Calculated properties

When MgAu3 in Pm-3m, No. 221 is calculated with DFT (r2SCAN), the transport spin polarisation Pt (negative for minority spin) is 0.00 %, the lowest intraband plasma frequency over all polarization directions is 8.52 eV, the ħω_p (largest principal component) is 8.52 eV, the ρλ product is 8.8 10⁻¹⁶ Ω m², the resistivity times electron mean free path along the axis where the product is smallest is 8.8 10⁻¹⁶ Ω m² and the (ρλ)_max (worst axis) is 8.8 10⁻¹⁶ Ω m².